Computed values

the study of a defect (r2SCAN, against HSE06's band edges) run on open-framework silicon (Si24), substitutional tellurium atom (Te_Si) finished: ΔHf of the defect at EF = E_VBM + Eg/2 in its most favorable growth limit = 1.85 eV, defect formation energy at mid-gap on the lowest-energy site under the most favorable growth conditions = 1.82 eV
the study of a defect (r2SCAN, against HSE06's band edges) run on Cs2Zn3S4 in Ibam, Ge on Zn's site finished: ΔHf of the defect at EF = E_VBM + Eg/2 in its most favorable growth limit = 1.32 eV
the study of a defect (r2SCAN+rVV10, against HSE06's band edges) run on cubic ordered Mg0.25Cd0.75S in P-43m, sulfur-site antimony (Sb_S) finished: ΔHf of the defect at EF = E_VBM + Eg/2 in its most favorable growth limit = 1.89 eV
the study of a defect (r2SCAN, against HSE06's band edges) run on periclase (magnesium oxide), interstitial zinc (Zn_i) finished: ΔHf of the defect at EF = E_VBM + Eg/2 in its most favorable growth limit = 7.39 eV, formation energy of the interstitial with the Fermi level at midgap, referenced to the pure element = 7.39 eV
the study of a defect (r2SCAN, against HSE06's band edges) run on CuGeAsS in R3m, interstitial H finished: ΔHf of the defect at EF = E_VBM + Eg/2 in its most favorable growth limit = 1.53 eV
the study of a defect (r2SCAN, against HSE06's band edges) run on monoclinic SrCuZnGaS4 in Cc, sulfur-site phosphorus (P_S) finished: ΔHf of the defect at EF = E_VBM + Eg/2 in its most favorable growth limit = 1.16 eV
the study of a defect (r2SCAN, against HSE06's band edges) run on pseudowollastonite (calcium metasilicate) in C2/c, interstitial chlorine (Cl_i) finished: ΔHf of the defect at EF = E_VBM + Eg/2 in its most favorable growth limit = 1.51 eV, interstitial incorporation energy of chlorine from its elemental phase, with the Fermi level at the centre of the band gap = 0.31 eV
the study of a defect (r2SCAN, against HSE06's band edges, with one trapped carrier's self-interaction removed) run on monoclinic Sr2PtTiO6 in P21/c, strontium-site sodium (Na_Sr) finished: ΔHf of the defect at EF = E_VBM + Eg/2 in its most favorable growth limit = 0.88 eV
the study of a defect (r2SCAN, against HSE06's band edges, with one trapped carrier's self-interaction removed) run on rhombohedral Sc2O3 (scandium oxide) in R-3c, interstitial copper (Cu_i) finished: ΔHf of the defect at EF = E_VBM + Eg/2 in its most favorable growth limit = 2.77 eV, formation energy of the interstitial with the Fermi level at midgap, referenced to the pure element = 2.77 eV
the study of a defect (r2SCAN, against HSE06's band edges) run on rhombohedral NaSr6O6F in R-3, antisite fluorine on the oxygen sublattice (F_O) finished: ΔHf of the defect at EF = E_VBM + Eg/2 in its most favorable growth limit = -0.76 eV
the study of a defect (r2SCAN+rVV10, against HSE06's band edges) run on GaAsSe in R-3m, interstitial H finished: ΔHf of the defect at EF = E_VBM + Eg/2 in its most favorable growth limit = 1.37 eV